Calculated properties

1. Cu7RuV8O32 in C2/m: r2SCAN meta-GGA volume of the unit cell (Z = 2) 1021 Å³, volume per atom 10.64 Å³
2. monoclinic Mo4Mn5CrNi2 in C2/m: r2SCAN meta-GGA unit cell volume (Z = 2) 291.8 Å³, volume per atom 12.16 Å³
3. orthorhombic CaYCo2Ga in Imm2: DFT (PBEsol) cell volume V (Z = 2) 177.9 Å³, volume per atom 17.79 Å³
4. monoclinic Ca3Mg7Au4 in C2/m: r2SCAN meta-GGA conventional cell volume (28 atoms) 639.2 Å³
5. cubic Cs2PtI6 in Fm-3m: PET-MAD-S 1.6 (machine-learned potential) unit cell volume 1526 Å³, number of atoms in the cell 36, volume per atom 42.39 Å³
6. Cu2O in Pn-3m: PET-MAD-S 1.6 (machine-learned potential) unit cell volume (6 atoms) 76.30 Å³
7. cubic MgTaCo2 in Fm-3m: DFT-LDA (remark: doubtful) unit-cell volume 203.5 Å³, number of atoms in the cell 16, volume per atom 12.72 Å³
8. orthorhombic Al2Se2S in Imm2: r²SCAN+rVV10 cell volume V 238.0 Å³, number of formula units Z 2
9. monoclinic RbCdPuS3 in P21/m: r²SCAN+rVV10 conventional cell volume (12 atoms) 346.4 Å³
10. orthorhombic KGd2Cl4F3 in Cmmm: r2SCAN meta-GGA cell volume V 481.4 Å³, number of atoms in the cell 20, volume per atom 24.07 Å³
11. FeCo4Pt6Ni in Pmm2: SevenNet-l3i5 (machine-learned potential) volume of the conventional unit cell (Z = 1) 161.2 Å³
12. orthorhombic VMnCoIr in Pmmm: r2SCAN meta-GGA unit cell volume 52.28 Å³, number of formula units Z 1